Crystal	Symmetry	Method	Result
C13H14O3	No. 2	r2SCAN+rVV10	elastic modulus c45 -0.9 GPa; elastic modulus c46 -0.6 GPa; elastic modulus c56 -1.5 GPa
C2H7GdO8S	P-1	r2SCAN+rVV10	elastic modulus c24 1.2 GPa; elastic modulus c25 7.4 GPa; elastic modulus c26 -1.8 GPa; elastic modulus c34 0.5 GPa; elastic modulus c35 1.9 GPa; elastic modulus c36 -1.6 GPa
AgPtRh2Ba6	No. 146	DFT (r2SCAN)	elastic modulus c11 36.8 GPa; elastic modulus c12 21.2 GPa; elastic modulus c13 19.8 GPa; elastic modulus c33 31.7 GPa; elastic modulus c44 10.3 GPa; elastic modulus c14 -0.8 GPa
Cr2P5O16	No. 13	r2SCAN+U	elastic modulus c11 110 GPa; elastic modulus c12 20.3 GPa; elastic modulus c13 -2.6 GPa; elastic modulus c22 105 GPa; elastic modulus c23 9.1 GPa; elastic modulus c33 147 GPa
Ta7Ru6B8	P6/m	DFT (r2SCAN)	elastic modulus c11 530 GPa; elastic modulus c12 182 GPa; elastic modulus c13 237 GPa; elastic modulus c33 425 GPa; elastic modulus c44 214 GPa
SrCa2WO6	R3	DFT (r2SCAN)	elastic modulus c11 203 GPa; elastic modulus c12 99.6 GPa; elastic modulus c13 69.9 GPa; elastic modulus c33 141 GPa; elastic modulus c44 47.2 GPa; elastic modulus c14 3.1 GPa
Mg7Pr4Ge6	No. 12	DFT (r2SCAN)	elastic modulus c46 -4.0 GPa
LaMgPdZn2	Imm2	DFT (r2SCAN)	elastic modulus c11 81.8 GPa; elastic modulus c12 64.3 GPa; elastic modulus c13 64.1 GPa; elastic modulus c22 83.3 GPa; elastic modulus c23 54.6 GPa; elastic modulus c33 95.3 GPa
La2InN3	C2/c	DFT (r2SCAN)	elastic modulus c44 58.3 GPa; elastic modulus c55 57.5 GPa; elastic modulus c66 48.2 GPa; elastic modulus c15 -6.2 GPa; elastic modulus c25 -9.7 GPa; elastic modulus c35 20.2 GPa
AuSb2O6	No. 14	DFT (r2SCAN)	elastic modulus c44 51.9 GPa; elastic modulus c55 61.2 GPa; elastic modulus c66 144 GPa; elastic modulus c15 -24.2 GPa; elastic modulus c25 -13.7 GPa; elastic modulus c35 -21.3 GPa
ammonium metaarsenite	No. 14	r2SCAN+rVV10	elastic modulus c44 20.7 GPa; elastic modulus c55 16.2 GPa; elastic modulus c66 16.2 GPa; elastic modulus c15 11.0 GPa; elastic modulus c25 3.3 GPa; elastic modulus c35 12.0 GPa
CuBiSF2	No. 63	DFT (r2SCAN)	elastic modulus c11 99.3 GPa; elastic modulus c12 25.2 GPa; elastic modulus c13 63.2 GPa; elastic modulus c22 40.7 GPa; elastic modulus c23 48.0 GPa; elastic modulus c33 165 GPa
Cu5Ta	No. 123	DFT (r2SCAN)	elastic modulus c11 201 GPa; elastic modulus c12 151 GPa; elastic modulus c13 160 GPa; elastic modulus c33 180 GPa; elastic modulus c44 112 GPa; elastic modulus c66 60.6 GPa
MnPS4	No. 12	r2SCAN+rVV10	elastic modulus c44 76.3 GPa; elastic modulus c55 42.4 GPa; elastic modulus c66 22.8 GPa; elastic modulus c15 -15.6 GPa; elastic modulus c25 -6.4 GPa; elastic modulus c35 -59.7 GPa
Pb4CuS2O14H6	No. 2	DFT (r2SCAN)	elastic modulus c11 55.9 GPa; elastic modulus c12 28.4 GPa; elastic modulus c13 37.0 GPa; elastic modulus c22 76.7 GPa; elastic modulus c23 31.4 GPa; elastic modulus c33 79.2 GPa
Fe2AgSr3O8	No. 25	r2SCAN+U	elastic modulus c44 33.2 GPa; elastic modulus c55 80.5 GPa; elastic modulus c66 84.2 GPa